Cs<sub>2</sub>Li<sub>2</sub>SrBr<sub>6</sub> in C2/m by r2SCAN+rVV10 → m*<sub>h</sub>,b 1.2 m_e, effective hole mass along the crystallographic c axis 2.8 m_e
MnRh6Sn in P4/mmm by DFT-r2SCAN → average Bader charge of Mn 0.92 e, average Bader charge of Rh -0.30 e, average Bader charge of Sn 0.90 e
PtZn<sub>8</sub>Ga<sub>2</sub> in C2/m by DFT-r2SCAN → unscreened plasma energy of the conduction electrons 6.03 eV, minimum unscreened plasma energy over polarizations 4.77 eV, position of the lowest plasmon resonance 13.03 eV, plasmonic quality factor −ε<sub>1</sub>/ε<sub>2</sub> at 633 nm 0.67, α<sub>s</sub> (opaque sample) 24 %, visible light transmittance of a 10 nm film 13 %
BiIn2SbO8 in Cmmm by DFT-r2SCAN → mean onsite force constant of the bismuth atoms 442 N/m, mean onsite force constant of the indium atoms 272 N/m, mean onsite force constant of the antimony atoms 513 N/m, mean onsite force constant of the oxygen atoms 211 N/m
TiTa<sub>2</sub>Fe<sub>3</sub> in P4/mmm by DFT-r2SCAN → first-neighbor distance r(Ta–Fe) 2.62 Å, first-neighbor distance r(Ti–Fe) 2.62 Å
TaIrPtZn in I-4m2 by vdW-DF → DOS within ~0.2 eV of E<sub>F</sub> 0.351 states/eV per atom, avg. Fermi velocity v<sub>F</sub> 2.739 10⁵ m/s
HgZnTe2 in I-42d, (001) surface, ending in Zn (out of HgZn) over 2 Te, from the bulk band edges by DFT-HSE06 → surface electron affinity (EA) 4.22 eV
NiCuSn<sub>4</sub> in P4/mmm by DFT-HSE06 → minimum optical phonon frequency ω<sub>min</sub> at the Γ point (imaginary modes negative) 64.66 1/cm
BaAuSn<sub>2</sub> in C2/c by DFT-r2SCAN → interband ε<sub>2</sub> at 0.5 eV 40, interband ε<sub>2</sub> at 0.75 eV 29, interband ε<sub>2</sub> at 1 eV 24, interband ε<sub>2</sub> at 1.25 eV 24, interband ε<sub>2</sub> at 1.5 eV 24, interband ε<sub>2</sub> at 2 eV 21
Ba<sub>2</sub>ZrO<sub>4</sub> (001) (I4/mmm)/SnTe (100) (Fm-3m) interface by r2SCAN+rVV10 → interfacial work of separation 0.664 J m-2, minimum distance across the interface d<sub>min</sub> 2.03 Å, interface dipole Δ -2.09 eV
IrSnSe<sub>4</sub> in C2/m, (100) plane strained biaxially by -1.6% by r2SCAN+D3(BJ) → volume 22.7 Å³/atom
MnAlSi in Pnma by DFT-r2SCAN → stiffness matrix element C<sub>11</sub> 326 GPa, stiffness matrix element C<sub>12</sub> 111 GPa, stiffness matrix element C<sub>13</sub> 123 GPa, stiffness matrix element C<sub>22</sub> 328 GPa, stiffness matrix element C<sub>23</sub> 126 GPa, stiffness matrix element C<sub>33</sub> 347 GPa
PtCu<sub>2</sub>Au<sub>6</sub> in C2/m by DFT-r2SCAN → mean Pt Bader volume 17.3 Å^3, mean Cu Bader volume 11.2 Å^3, mean Au Bader volume 17.3 Å^3
Gd<sub>3</sub>CuAg<sub>2</sub>O<sub>6</sub> in C2/m by DFT-r2SCAN → bulk modulus B<sub>0</sub> 115 GPa
Cs<sub>2</sub>NaLaCl<sub>6</sub> (cesium sodium lanthanum chloride) in C2/m by r2SCAN+rVV10 → splitting of the top two valence bands 0.00 eV
AlAs/AlAs0.625P0.375 on GaAs(001) by HSE06 with spin–orbit coupling → conduction-band edge of AlAs<sub>0.625</sub>P<sub>0.375</sub> above that of AlAs -0.166 eV, valence-band edge of AlAs above that of AlAs<sub>0.625</sub>P<sub>0.375</sub> 0.129 eV, computed band gap of AlAs 1.971 eV, computed band gap of AlAs<sub>0.625</sub>P<sub>0.375</sub> 1.935 eV
ordered Ta<sub>1.5</sub>Nb<sub>1.5</sub>Pt in R32 by DFT-r2SCAN (remark: doubtful: the average over energy may be far from the value at the Fermi level itself, and can even change the other way) → DOS within ~0.2 eV of E<sub>F</sub> 1.101 states/eV per atom
B2 MnNi in Pm-3m by DFT-r2SCAN (remark: metallic, and in good metals electrons carry most of the heat) → PBEsol Wiedemann-Franz electronic thermal conductivity κ<sub>el</sub> at 300 K 230 W/(m·K), Pugh's ratio B/G 2.17, longitudinal sound velocity v<sub>L</sub> 5.68 km/s, S-wave velocity V<sub>S</sub> 3.03 km/s, average sound speed v<sub>avg</sub> 3.39 km/s, θ<sub>D</sub> 435 K, minimum phonon thermal conductivity 1.2 W/(m·K) [experimental value: MnNi (L1_0, P4/mmm): Debye temperature 422 K (calorimetric, low-temperature specific heat)]
La<sub>2</sub>Al<sub>2</sub>Ge<sub>2</sub>C in C2/m by DFT-r2SCAN → electric field gradient V<sub>zz</sub> at La 9.27 ×10²¹ V/m², electric field gradient asymmetry η at the lanthanum nucleus 0.87, abs(C<sub>Q</sub>) for La 46.2 MHz, highest nuclear quadrupole resonance frequency of lanthanum 9.10 MHz, electric field gradient V<sub>zz</sub> at Al -2.53 ×10²¹ V/m², electric field gradient asymmetry η at the aluminum nucleus 0.62
Pu<sub>3</sub>SnH in Pm-3m by DFT-r2SCAN → unscreened plasma frequency 1.84 eV, v<sub>F</sub>,rms 0.96 ×10⁵ m/s, ρλ 27.5 ×10⁻¹⁶ Ω m², transport spin polarisation -63 %
Ag<sub>2</sub>HgGeSe<sub>3</sub>Te in Cm, under an applied pressure of 1 GPa by DFT-HSE06 → computed band gap E<sub>g</sub> 0.48 eV
Mg2HfFeRh4 in P4/mmm by DFT-r2SCAN → Fe-site μ<sub>spin</sub> magnitude (incl. SOC) 3.48 μ_B, Rh-site μ<sub>spin</sub> magnitude (incl. SOC) 0.35 μ_B, net μ<sub>spin</sub> (SOC) 4.32 μB per formula unit
Th<sub>2</sub>CoC in Cmcm by DFT-r2SCAN → CIELAB lightness 80, a* (CIELAB colour) 1, CIELAB b* 2, chroma in the CIE L*a*b* colour space 2
Sc<sub>2</sub>OsZn in P4/mmm by DFT-r2SCAN → mean imaginary dielectric constant ε₂ due to interband transitions at wavelengths of 800 to 2500 nm 16